Calculated properties

Crystal	Space group	Case	Functional	Remark	Result
botallackite (Cu<sub>2</sub>(OH)<sub>3</sub>Cl)	-	-	r2SCAN+rVV10	-	average second-order on-site IFC of Cu atoms 217 N/m; average second-order on-site IFC of O atoms 409 N/m; average second-order on-site IFC of H atoms 260 N/m; average second-order on-site IFC of Cl atoms 43 N/m
hexagonal Tl<sub>2</sub>Mg<sub>2</sub>O<sub>5</sub>	P6<sub>3</sub>/mmc, No. 194	(10-10)-oriented surface	r2SCAN	-	specific surface energy 0.78 J m⁻²
Sc2AgAu4Al	R-3m	-	r2SCAN	-	ratio of absorption cross-section to particle volume for a small sphere suspended in water at wavelengths of 400 to 700 nm 28 μm²/μm³; ratio of absorption cross-section to particle volume for a small sphere suspended in water at wavelengths of 700 to 1350 nm 2.9 μm²/μm³
rhombohedral MoB<sub>3</sub>	R-3m, No. 166	-	r2SCAN	-	root-mean-square displacement of Mo along one axis at 298 K 0.043 Å; root-mean-square displacement of B along one axis at 298 K 0.059 Å
monoclinic Mn<sub>5</sub>Fe	C2/m, No. 12	-	r2SCAN	-	manganese 3d density of states at the Fermi energy per eV per manganese atom 0.47; iron 3d density of states at the Fermi energy per eV per iron atom 0.41
hexagonal LaMn<sub>3</sub>Ge<sub>2</sub>	P6<sub>3</sub>/mmc, No. 194	-	r2SCAN	-	main component V<sub>zz</sub> of the EFG tensor at La -1.51 ×10²¹ V/m²; η of the EFG at La 0.00; magnitude of the La quadrupole coupling constant 7.53 MHz; max. NQR freq. (La) 1.61 MHz; main component V<sub>zz</sub> of the EFG tensor at Ge 2.49 ×10²¹ V/m²; η of the EFG at Ge 0.00
SrNiZn2	R-3m	-	r2SCAN	-	spectral width of the hyperbolic regime 0.04 eV; mean imaginary part of the interband dielectric function from 800 to 2500 nm 24
tetragonal TaAu<sub>4</sub>	I4/m, No. 87	-	r2SCAN	-	cell volume per atom 17.3 Å³ per atom
Ti4SnSe6Te4	P3m1	on the lattice of Hf4SnSe6Te4	r2SCAN+rVV10	-	avg. NN distance r<sub>NN</sub> 2.683 Å; average distance from the Ti site to its 6 nearest neighbors 2.689 Å
4H-SiC	P63mc	Sc on C's site, site 2b at 1/3 2/3 0.44	DD-RSH-CAM	further charges may be stable	emission bandwidth at 300 K for hole capture by a center of charge -1 0.40 eV
trigonal RbSb(AsO<sub>4</sub>)<sub>2</sub>	P-3, No. 147	-	r2SCAN	-	in-plane (ab) electron effective mass 0.55 m_0; m<sub>e</sub>*[001] 0.95 m_0
orthorhombic KNa<sub>2</sub>Pb<sub>3</sub>Mg<sub>3</sub>In<sub>3</sub>Se<sub>12</sub>	Imma, No. 74	-	HSE06	-	calculated bandgap 0.27 eV
monoclinic Ba<sub>5</sub>LaPd<sub>4</sub>	C2/m, No. 12	-	r2SCAN	-	ratio of absorption cross-section to particle volume for a small sphere suspended in water at wavelengths of 400 to 700 nm 26 μm²/μm³; ratio of absorption cross-section to particle volume for a small sphere suspended in water at wavelengths of 700 to 1350 nm 9.6 μm²/μm³
trigonal PbHgNpBr<sub>6</sub>	P-31c, No. 163	-	r2SCAN+rVV10	-	formation energy from the elements -1.18 eV per atom
cubic ScZrF<sub>6</sub>	Fm-3m, No. 225	-	r2SCAN	-	scandium 3d density of states at the Fermi energy per eV per scandium atom 0.80; zirconium 4d density of states at the Fermi energy per eV per zirconium atom 2.17; fluorine 2p density of states at the Fermi energy per eV per fluorine atom 0.037
rhombohedral La<sub>6</sub>CoIr<sub>2</sub>Au	R3, No. 146	-	r2SCAN	-	main component V<sub>zz</sub> of the EFG tensor at Co -0.58 ×10²¹ V/m²; η of the EFG at Co 0.00; magnitude of the Co quadrupole coupling constant 5.91 MHz; max. NQR freq. (Co) 1.27 MHz
MgGeP	P-3m1	-	r2SCAN	-	main component V<sub>zz</sub> of the EFG tensor at Mg 2.91 ×10²¹ V/m²; η of the EFG at Mg 0.00; magnitude of the Mg quadrupole coupling constant 14.0 MHz; max. NQR freq. (Mg) 4.20 MHz; main component V<sub>zz</sub> of the EFG tensor at Ge -0.85 ×10²¹ V/m²; η of the EFG at Ge 0.01
monoclinic BaTc<sub>2</sub>O<sub>8</sub>	C2/m, No. 12	-	r2SCAN	-	⟨q<sub>Bader</sub>⟩(Ba) 1.75 e; ⟨q<sub>Bader</sub>⟩(Tc) 2.61 e; ⟨q<sub>Bader</sub>⟩(O) -0.87 e
clinopyroxene ZnSiO<sub>3</sub>	-	-	r2SCAN with spin–orbit coupling	-	hole-band spin splitting 0.00 meV; spin-splitting parameter α of the valence band 0.00 eV Å; energy separation of the spin-split conduction bands 0.00 meV; SOC-induced spin-splitting parameter α (conduction band) 0.00 eV Å
o-HfO<sub>2</sub>	Pca2<sub>1</sub>, No. 29	Si<sub>Hf</sub>–Ti<sub>Hf</sub> complex	r2SCAN	-	(+/0) CTL above the VBM 0.19 eV; (0/-) CTL above the VBM 3.43 eV; (-/2-) CTL above the VBM 4.30 eV; (2-/3-) CTL above the VBM 4.38 eV
Ba2LaNbO6	I4/m	-	r2SCAN	-	Nb 4d electron count per atom (filled states) 2.5; VBM-referenced center of mass of the occupied Nb 4d partial DOS -3.02 eV; O 2p electron count per atom (filled states) 5.0; VBM-referenced center of mass of the occupied O 2p partial DOS -1.49 eV
BaAu2Ga	R-3m	-	HSE06	-	lowest zone-center optical phonon frequency (negative if imaginary) 57.90 cm⁻¹
kyawthuite (BiSbO<sub>4</sub>)	-	-	vdW-DF-cx	-	formation energy from the elements -1.45 eV per atom
monoclinic Ca<sub>3</sub>MoO<sub>6</sub>	C2/m, No. 12	-	r2SCAN	-	modulus of rigidity 54.6 GPa; E 143 GPa; transverse contraction ratio 0.31; mass density 3.98 g/cc; bulk modulus B 126 GPa; elastic anisotropy index Aᵁ 1.7
Zr2Mn5Sn3	I4/mmm	-	r2SCAN	-	formation energy from the elements -0.27 eV per atom
defect chalcopyrite CdGa<sub>2</sub>Te<sub>4</sub>	I-4, No. 82	-	r2SCAN+rVV10	-	calculated lowest direct energy gap with spin–orbit effects 1.37 eV
monoclinic RbAgPS<sub>3</sub>	P2<sub>1</sub>/c, No. 14	(001)-oriented surface	r2SCAN	-	specific surface energy 0.17 J m⁻²
hexagonal CaNi<sub>3</sub>B<sub>2</sub>	P6/mmm, No. 191	-	r2SCAN	-	incompressibility 180 GPa
cubic Na<sub>3</sub>NbO<sub>4</sub>	I-43m, No. 217	element: Li	r2SCAN	-	calculated energy gap E<sub>g</sub> of the lithium-filled host 0.00 eV
monoclinic Cu<sub>2</sub>ZnSnTe<sub>3</sub>Se	Cm, No. 8	-	r2SCAN+rVV10	-	real relative permittivity (n² − k²) at 633 nm 9.0; dielectric loss factor ε″ at 633 nm wavelength 4.1
orthorhombic LaGaOSe<sub>2</sub>	Pca2<sub>1</sub>, No. 29	hole carriers	HSE06 with spin–orbit coupling	-	S at carrier concentration 1e+18 cm⁻³ and T = 300 K 428 μV/K; S at carrier concentration 1e+19 cm⁻³ and T = 300 K 238 μV/K; S at carrier concentration 1e+20 cm⁻³ and T = 300 K 92 μV/K; S at carrier concentration 1e+21 cm⁻³ and T = 300 K 46 μV/K
BiMnSe2Cl	C2/m	-	r2SCAN+rVV10	-	Bi 6s electron count per atom (filled states) 1.9; VBM-referenced center of mass of the occupied Bi 6s partial DOS -10.80 eV; Bi 6p electron count per atom (filled states) 2.3; Mn 3d electron count per atom (filled states) 5.3; VBM-referenced center of mass of the occupied Mn 3d partial DOS -3.05 eV; Se 4p electron count per atom (filled states) 4.7